DFT results

r2SCAN run on tetragonal Sr2Pt7ZnP3 (space group #119) finished: magnetic moment per formula unit = 0.00 μB
r2SCAN+U run on monoclinic CrMoO4 (space group #12) finished: magnetic moment per formula unit = 0.00 μB
r2SCAN run on DyAuSn (space group P63mc) (remark: 4f moments left out) finished: magnetic moment per formula unit = 0.00 μB
r2SCAN run on tetragonal Ti3ZnO (space group #127) finished: magnetic moment per formula unit = 0.00 μB
PBEsol run on orthorhombic Mo3Co3Ru2 (space group #25) (remark: another spin order may be lower) finished: magnetic moment per formula unit = 2.74 μB
PBEsol+SOC run on tetragonal CrAsSiO (space group #129) finished: magnetic moment per formula unit = 0.00 μB
r2SCAN+rVV10 run on tetragonal MnCo2As2 (space group #99) finished: magnetic moment per formula unit = 3.61 μB
r2SCAN run on Sn2Ta2O7 (space group P41212) finished: magnetic moment per formula unit = 0.00 μB
r2SCAN run on rhombohedral Ba3(BO3)2 (space group #167) finished: magnetic moment per formula unit = 0.00 μB
PBE run on tetragonal Cs4Pd2Sn9 (space group #107) finished: magnetic moment per formula unit = 0.00 μB
r2SCAN+rVV10 run on baddeleyite-type TiO2 (space group #14) finished: magnetic moment per formula unit = 0.00 μB
r2SCAN+rVV10 run on rhombohedral CdHf2N3 (space group #166) finished: magnetic moment per formula unit = 0.00 μB
HSEsol run on monoclinic BaBiScHfS6 (space group #7) finished: magnetic moment per formula unit = 0.00 μB
optB86b-vdW run on cubic perovskite KNiF3 (remark: in its own antiferromagnetic order) finished: magnetic moment per formula unit = 0.00 μB
r2SCAN run on tetragonal CsNiRhGe2 (space group #119) finished: magnetic moment per formula unit = 0.00 μB
HSEsol run on chalcopyrite CuAlSe2 (space group I-42d) finished: magnetic moment per formula unit = 0.00 μB